Computed values

Calculations on Sc₃GaN (scandium gallium nitride) [Pm3̄m] with anisotropic Eliashberg theory in r2SCAN yield an anisotropic Migdal–Eliashberg critical temperature T_c calculated with r²SCAN of 0.0 K.
Calculations on intermetallic HfTa₂Nb₄ [I4/mmm] with anisotropic Eliashberg theory in r2SCAN yield an anisotropic Migdal–Eliashberg critical temperature T_c calculated with r²SCAN of 17.1 K.